r2SCAN meta-GGA gives Zr3RhGa5 [P-62m] a unit cell volume (Z = 1) of 154.7 Å³ and a volume per atom of 17.19 Å³.
r2SCAN meta-GGA gives KAgBi2O4 [C2/m] a unit cell volume of 316.0 Å³ and a number of formula units Z of 2.
PBE+D3(BJ) predicts that Ga4S3Se3 [P2/m] has a unit cell volume of 204.5 Å³ and a number of formula units Z of 1.
PET-MAD-S 1.6+D3(BJ) (machine-learned potential) gives MgCd5S6 [Cm] a unit cell volume of 587.8 Å³, a number of formula units Z of 2 and a volume per atom of 24.49 Å³.
DFT (PBEsol) gives Ni2NCl [P-4m2] a unit cell volume (Z = 1) of 49.71 Å³ and a volume per atom of 12.43 Å³.
r²SCAN+rVV10 predicts that Sr3Zn2As4 [C2/m] has a unit cell volume of 442.4 Å³ and a number of atoms in the cell of 18.
DFT (PBEsol) gives GeSi3C4 [Cm] a unit cell volume of 171.5 Å³, a number of formula units Z of 2 and a volume per atom of 10.72 Å³.
r2SCAN meta-GGA gives ThAg2Cd [Fm-3m] a unit cell volume of 360.6 Å³ and a number of formula units Z of 4.
r2SCAN meta-GGA gives Li4BaAs2 [R-3m] a unit cell volume (hexagonal axes, 21 atoms) of 434.3 Å³.
MACE-MPA-0 (machine-learned potential) gives CrNbN2 [R-3m] a unit cell volume (hexagonal axes, Z = 3) of 116.4 Å³.
DFT (PBEsol) gives Sc3AsS2 [Immm] a unit cell volume (Z = 2) of 216.5 Å³ and a volume per atom of 18.04 Å³.
PBE+D3 predicts that InGa2AlSb4 [R3m] has a unit cell volume (hexagonal axes) of 754.3 Å³ and a number of formula units Z of 3.